crystal & symmetry & case & theory & remark & result \\
\hline
KCuRuF$_{6}$ & C2, no. 5 & - & DFT-r2SCAN & - & depth of the other spin channel's band edge below the valence band maximum 0.53 eV; width of the fully spin-polarized energy window above the CBM 1.96 eV \\
PdPtBi & C2/m, no. 12 & - & DFT-r2SCAN & - & unscreened Drude plasma energy 5.37 eV; lowest principal unscreened plasma frequency 5.08 eV; lowest plasmon energy 11.88 eV; −ε$_{1}$/ε$_{2}$ at 633 nm 0.49; solar absorptivity of the opaque material 34 %; luminous transmittance T$_{lum}$ for a 10 nm thin film 24 % \\
Y$_{4}$C$_{3}$ & I$\bar{4}$3d, no. 220 & - & DFT-r2SCAN & - & low-frequency dielectric constant 82 \\
amorphous SrTiO3 & - & Ga on Ti's site, mean over sites & DFT-r2SCAN & the same calculation in HSE06 failed its lab check; a learned potential made the glass & (0/−) acceptor level above the valence band 0.54 eV; (−/2−) double acceptor level above the valence band 3.57 eV; (2−/3−) triple acceptor level above the valence band 3.81 eV \\
SrPdAs$_{2}$ & Cmcm, no. 63 & - & DFT-r2SCAN & - & real dielectric function ε$_{1}$(633 nm) -4.0; imaginary relative permittivity (2nk) at 633 nm 9.3 \\
Zn2CoF6 & C2/c & - & r2SCAN+U & - & m$_{h}$* (∥ c) 31 m0 \\
ScAgSSe & R3m & - & DFT-PBEsol & - & minimum optical phonon frequency ω$_{min}$ at the Γ point (imaginary modes negative) 62.43 1/cm \\
MoSi2-type Ti$_{2}$Zn & - & - & DFT-r2SCAN & - & average on-site force constant of Ti 134 N/m; average on-site force constant of Zn 89 N/m \\
Ba$_{6}$TeSe$_{2}$S$_{3}$ & C2/m, no. 12 & (11$\bar{2}$) surface plane, outermost layer Ba, subsurface Ba$_{4}$TeSe$_{2}$S$_{3}$, from the bulk band edges & DFT-HSE06 & - & valence band maximum below the vacuum level 4.6 eV \\
BiFeSbO6 & P312 & at 300 K & r2SCAN+U & metallic, and in good metals electrons carry most of the heat; the lattice part leaves out scattering by electrons, so may be too high & phonon thermal conductivity in the a direction inside one 100 nm grain 3.8 W/(m·K); intragranular κ$_{lat}$ along the b axis (grain size 100 nm) 3.8 W/(m·K); intragranular κ$_{lat}$ along the c axis (grain size 100 nm) 3.1 W/(m·K) \\
Ag$_{2}$MnSe$_{3}$ & C2/c, no. 15 & - & DFT-r2SCAN & - & V/N 22 Å^3/atom \\
ZrRu$_{6}$P$_{4}$ & P$\bar{6}$m2, no. 187 & - & DFT-r2SCAN & - & R(450 nm) 56 %; R(550 nm) 52 %; R(633 nm) 53 %; R(650 nm) 54 % \\
BaSr14Ca & P4/mmm & - & DFT-r2SCAN & metallic, and in good metals electrons carry most of the heat & bulk modulus divided by modulus of rigidity 2.20; compressional wave velocity 2.54 km/s; transverse elastic wave velocity v$_{t}$ 1.35 km/s; average sound speed v$_{avg}$ 1.51 km/s; T$_{Debye}$ 118 K; κ$_{min}$ 0.20 W/(m·K) \\
La$_{2}$RuIr$_{3}$P$_{4}$ & P$\bar{4}$m2, no. 115 & - & DFT-r2SCAN & - & 11 component of the elastic stiffness tensor in Voigt notation 301 GPa; 12 component of the elastic stiffness tensor in Voigt notation 133 GPa; 13 component of the elastic stiffness tensor in Voigt notation 117 GPa; 33 component of the elastic stiffness tensor in Voigt notation 284 GPa; 44 component of the elastic stiffness tensor in Voigt notation 97.7 GPa; 66 component of the elastic stiffness tensor in Voigt notation 99.7 GPa \\
Ca$_{2}$PdPtH$_{6}$ & Fm$\bar{3}$m, no. 225 & - & DFT-r2SCAN & - & DOS(E$_{F}$) (with SOC) 0.14 per eV per atom \\
RhAuAl$_{2}$ & P4/mmm, no. 123 & - & DFT-r2SCAN & - & density of states at the Fermi energy 0.35 per eV per atom \\